DFT results

Calculations on AlTeS$_{3}$ [P2$_{1}$/c] with r²SCAN+rVV10 yield a G of 14.3 GPa, an E-modulus of 35.4 GPa, a lateral contraction ratio ν of 0.24, a crystal density of 3.33 g/cm^3, a K of 22.2 GPa and a universal anisotropy index A^U of 0.79.

With r2SCAN meta-GGA, we obtain for the (10$\bar{1}$0) facet of aluminium oxide [P6$_{3}$/mmc] (7.8 Å thin film) a specific surface energy of 1.6 J m⁻². As measured, Al2O3 (phase not stated) has a mean surface energy of 0.905 J/m² (face).

With r²SCAN with HSE06 band edges, we obtain for BaMgTe2O7 [Ama2] (remark: only lower bounds) a p-type Fermi-level pinning energy relative to the valence band maximum of 1.45 eV and an n-type doping limit below the CBM of 0.14 eV.

Calculations on V$_{3}$Ta$_{4}$B$_{4}$C$_{4}$ [Immm] with DFT (PBEsol) yield a cell volume per atom of 10 Å³ per atom.

With HSE06 hybrid DFT, we obtain for petalite (AlLiSi$_{4}$O$_{10}$) a calculated smallest direct gap of 7.33 eV and a calculated band gap in the presence of spin-orbit coupling of 7.25 eV.

Calculations on Pd$_{2}$Ni$_{2}$ZrHf$_{2}$P$_{4}$ [Pm] with r2SCAN meta-GGA yield a cell volume per atom of 16 Å³ per atom.

Calculations on Bi$_{2}$Au$_{2}$Pd [C2/m] with r2SCAN meta-GGA yield a cell volume per atom of 22 Å³ per atom.

Calculations on Al$_{4}$SnRhSc [P4/mmm] ((100)-plane biaxial strain: -1%) with SevenNet-l3i5 (machine-learned potential) yield a cell volume per atom of 18 Å³ per atom.